Calculated properties

compound & symmetry & theory & result \\
\hline
MnFe2Ni3 & Pmmm & GGA-PBEsol & unit-cell volume (6 atoms) 64.50 Å³ \\
rock-salt tantalum carbide & Fm-3m & GGA-PBE & cell volume V 89.75 Å³; number of formula units Z 4 \\
Ta2V3W & R-3m & GGA-PBEsol & unit cell volume (hexagonal axes) 273.8 Å³; number of formula units Z 3 \\
Ca2Cu9Au & Immm & r2SCAN meta-GGA & volume of the unit cell (24 atoms) 366.2 Å³ \\
Bi2IrSe5 & P-1 & r²SCAN+rVV10 & unit cell volume 1210 Å³; number of atoms in the cell 48; volume per atom 25.21 Å³ \\
VWRhAu & Pmmm & mBEEF & conventional cell volume 57.56 Å³; number of atoms in the cell 4 \\
GdNi & Cmcm & B3LYP & unit cell volume (8 atoms) 169.3 Å³; volume per atom 21.16 Å³ \\
Pb2Zn3CdO6 & C2 & AM05 & volume of the conventional unit cell 316.9 Å³; number of formula units Z 2 \\